First-principles data

Formula; Space group; Theory; Result
Cs2EuI4; I4/mmm; r2SCAN with spin–orbit coupling; spin magnetization μ₀M 0.22 T
TiW3(PO4)6; P1, no. 1; r2SCAN+U; "C11 120 GPa; C12 6.1 GPa; C13 45.2 GPa; C22 94.1 GPa; C23 46.0 GPa; C33 71.4 GPa"